- Cu2ZnSnS4(100) deposited on SrTiO3(100): r²SCAN+rVV10 with HSE06 band edges valence band step from SrTiO3 to Cu2ZnSnS4 2.43 eV, conduction band step from SrTiO3 to Cu2ZnSnS4 0.42 eV
- Fm-3m SnTe(100) on I4/mmm Cs2HgO2(110), fit 3: r²SCAN+rVV10 with HSE06 band edges valence band step from Cs2HgO2 to SnTe 3.03 eV, conduction band step from Cs2HgO2 to SnTe -0.123 eV
- Fm-3m PbSe(100) on R-3m CuCrO2(1-102): r²SCAN+rVV10 with HSE06 band edges valence band step from CuCrO2 to PbSe 1.05 eV, conduction band step from CuCrO2 to PbSe -1.90 eV
- InSe(0001) [P6_3/mmc] deposited on SrY2O4(001): r²SCAN+rVV10 with HSE06 band edges valence band step from SrY2O4 to InSe 0.67 eV, conduction band step from SrY2O4 to InSe -3.51 eV
- AlGaN2(010) [wurtzite (10-10)] deposited on LaNbO4(110): r²SCAN+rVV10 with HSE06 band edges valence band step from LaNbO4 to AlGaN2 1.00 eV, conduction band step from LaNbO4 to AlGaN2 0.13 eV
- Ge(110) deposited on AlGaAs2(100) [zincblende (110)]: r²SCAN+rVV10 with HSE06 band edges valence band step from AlGaAs2 to Ge 0.973 eV, conduction band step from AlGaAs2 to Ge -0.106 eV
- CaSe(100) deposited on AlInAs2(001) [zincblende (100)]: r²SCAN+rVV10 with HSE06 band edges valence band step from AlInAs2 to CaSe -1.22 eV, conduction band step from AlInAs2 to CaSe 0.232 eV
- ZnSiAs2(110) deposited on AlP(110): HSE06 (remark: not checked against measurements) valence band step from AlP to ZnSiAs2 0.96 eV, conduction band step from AlP to ZnSiAs2 0.39 eV
- Ca4Sb2O(001) deposited on trigonal SiO2(01-11): r²SCAN+rVV10 with HSE06 band edges valence band step from SiO2 to Ca4Sb2O 4.76 eV, conduction band step from SiO2 to Ca4Sb2O -1.74 eV
- Fm-3m BaF2(111) on R-3 Zn2SiO4(21-31): r²SCAN+rVV10 with HSE06 band edges valence band step from Zn2SiO4 to BaF2 -2.16 eV, conduction band step from Zn2SiO4 to BaF2 1.82 eV
- Bi2S3(100) deposited on Sb2S3(100): r²SCAN+rVV10 with HSE06 band edges valence band step from Sb2S3 to Bi2S3 -0.28 eV
- Cmc21 Cs2Se3(010) on C2/m Al2O3(100): r²SCAN+rVV10 with HSE06 band edges valence band step from Al2O3 to Cs2Se3 3.01 eV, conduction band step from Al2O3 to Cs2Se3 -1.99 eV
- P-62m SrP(10-10) on P21/c La2SiO5(10-1): r²SCAN+rVV10 with HSE06 band edges valence band step from La2SiO5 to SrP 3.40 eV, conduction band step from La2SiO5 to SrP -1.71 eV
- MoO3(100) deposited on SnO(001): r²SCAN+rVV10 with HSE06 band edges valence band step from SnO to MoO3 -2.58 eV, conduction band step from SnO to MoO3 0.385 eV
- Al2TiO5(010) deposited on InGaP2(100) [zincblende (110)]: r²SCAN+rVV10 with HSE06 band edges valence band step from InGaP2 to Al2TiO5 -3.77 eV, conduction band step from InGaP2 to Al2TiO5 -0.828 eV
- InSe(0001) [P-6m2] deposited on Ge(111): r²SCAN+rVV10 with HSE06 band edges valence band step from Ge to InSe -0.84 eV, conduction band step from Ge to InSe -0.41 eV
- AgGaSe2(101) deposited on Cs2GeF6(110): r²SCAN+rVV10 with HSE06 band edges valence band step from Cs2GeF6 to AgGaSe2 5.09 eV, conduction band step from Cs2GeF6 to AgGaSe2 -2.32 eV
- AlInAs2(100) [zincblende (110)] deposited on ZnSnP2(110): HSE06 (remark: not checked against measurements) valence band step from ZnSnP2 to AlInAs2 0.24 eV, conduction band step from ZnSnP2 to AlInAs2 -0.07 eV
- CaO(100) deposited on BaTe(100), coincidence cell 2: r²SCAN+rVV10 with HSE06 band edges valence band step from BaTe to CaO -1.19 eV, conduction band step from BaTe to CaO 2.07 eV
- Li3TaO4(001) deposited on MnO2(110): r²SCAN+rVV10 with HSE06 band edges valence band step from MnO2 to Li3TaO4 -0.71 eV, conduction band step from MnO2 to Li3TaO4 3.67 eV
- P-4m2 AlInP2(100) [zincblende (110)] on I-42d ZnSiAs2(110): r²SCAN+rVV10 with dielectric-dependent hybrid r²SCAN band edges (remark: not checked against measurements) valence band step from ZnSiAs2 to AlInP2 -0.56 eV, conduction band step from ZnSiAs2 to AlInP2 0.04 eV
- SnSe(010) [Cmcm] deposited on Ge2Sb2Te5(0001): r²SCAN+rVV10 with HSE06 band edges valence band step from Ge2Sb2Te5 to SnSe 0.154 eV, conduction band step from Ge2Sb2Te5 to SnSe 0.311 eV
- Cm B4C(010) on F-43m YNiBi(110): r²SCAN+rVV10 with HSE06 band edges valence band step from YNiBi to B4C -1.54 eV, conduction band step from YNiBi to B4C 2.02 eV
- CdBr2(0001) [4H polytype] deposited on K2Pt(111): r²SCAN+rVV10 with HSE06 band edges valence band step from K2Pt to CdBr2 -3.67 eV, conduction band step from K2Pt to CdBr2 -1.61 eV
- CrN(100) deposited on RbCl(100): r²SCAN+rVV10 with HSE06 band edges valence band step from RbCl to CrN 3.06 eV, conduction band step from RbCl to CrN -1.62 eV
- SiSe2(110) deposited on orthorhombic BaTiO3(100): r²SCAN+rVV10 with HSE06 band edges valence band step from BaTiO3 to SiSe2 1.00 eV, conduction band step from BaTiO3 to SiSe2 0.141 eV
- R-3m KLaS2(10-14) on P42/mnm SnO2(101): r²SCAN+rVV10 with HSE06 band edges valence band step from SnO2 to KLaS2 1.55 eV, conduction band step from SnO2 to KLaS2 2.14 eV
- Cu2WS4(001) deposited on LiF(100): r²SCAN+rVV10 with HSE06 band edges valence band step from LiF to Cu2WS4 3.00 eV, conduction band step from LiF to Cu2WS4 -6.54 eV
- CeO2(111) deposited on Bi2Te2Se(0001): r²SCAN+rVV10 with HSE06 band edges valence band step from Bi2Te2Se to CeO2 -1.99 eV
- I-42d CdSnAs2(110) on P63/mmc WSe2(0001): r²SCAN+rVV10 with HSE06 band edges valence band step from WSe2 to CdSnAs2 0.0613 eV, conduction band step from WSe2 to CdSnAs2 -1.16 eV
- I41/amd ScVO4(101) on P-4m2 HgCdTe2(100) [zincblende (110)]: r²SCAN+rVV10 with HSE06 band edges valence band step from HgCdTe2 to ScVO4 -3.08 eV, conduction band step from HgCdTe2 to ScVO4 0.628 eV
- PbS(100) deposited on ThOTe(001): r²SCAN+rVV10 with HSE06 band edges valence band step from ThOTe to PbS 0.905 eV, conduction band step from ThOTe to PbS 0.807 eV